Compound & Symmetry & Case & Functional & Energy in RPBE above the mixture of its competing phases [meV per atom] \\
\hline
TiCo5 & Cmmm & compare: mixture & RPBE against the same mixture relaxed again & -10 \\
BaLaO & P4/nmm & compare: mixture & RPBE against the same mixture relaxed again & 29 \\